1. monoclinic Si2SeS [C2, no. 5]: rVV10 unit cell volume 200.8 Å³, number of atoms in the cell 8
2. tetragonal BaBiO2Br [I4mm, no. 107]: PBEsol+D3(BJ) unit cell volume 212.7 Å³, number of atoms in the cell 10, volume per atom 21.27 Å³
3. orthorhombic MgZn2S2Te [Imm2, no. 44]: r2SCAN conventional cell volume (12 atoms) 282.5 Å³
4. KAuS [Cmcm]: PBE unit cell volume (12 atoms) 358.0 Å³
5. trigonal calcium antimonide (Ca3Sb2) [P-3m1, no. 164]: PET-MAD-S 1.6 (machine-learned potential) (remark: doubtful: it relaxed to a cell whose proportions differ from the given one's by over 8%) volume of the unit cell (5 atoms) 169.5 Å³
6. TbFeGe2O7 [C2/m]: PBE+U volume of the conventional unit cell 565.4 Å³, number of atoms in the cell 44
7. tetragonal Ti2Si [P4/nmm, no. 129]: r2SCAN unit cell volume 93.98 Å³, number of formula units Z 2
8. tetragonal TaGaC [P4/nmm, no. 129]: r2SCAN cell volume 90.54 Å³, number of atoms in the cell 6
9. orthorhombic Ba2SiTe4 [Ama2, no. 40]: PET-OMat-S (machine-learned potential) conventional cell volume 1128 Å³, number of atoms in the cell 28
10. monoclinic IrO(PO4) [C2/c, no. 15]: r2SCAN volume of the unit cell (Z = 4) 334.9 Å³, volume per atom 11.96 Å³
11. cubic Mg2Ni6BH [Fm-3m, no. 225]: r2SCAN unit cell volume (40 atoms) 412.4 Å³
12. monoclinic indium oxide (In2O3) [C2/m, no. 12]: PET-OMat-S (machine-learned potential) unit-cell volume 275.8 Å³, number of atoms in the cell 20
13. hexagonal CsNb3S6 [P6_3/mcm, no. 193]: r2SCAN unit cell volume 528.4 Å³, number of atoms in the cell 20
14. cubic LaPb3 [Pm-3m, no. 221]: LDA volume of the conventional unit cell (4 atoms) 112.4 Å³, volume per atom 28.10 Å³
15. orthorhombic Sm2Ru [Pnma, no. 62]: r2SCAN cell volume V 300.0 Å³, number of formula units Z 4
16. orthorhombic BaWCu2 [Pmmn, no. 59]: r2SCAN cell volume 1119 Å³, number of atoms in the cell 48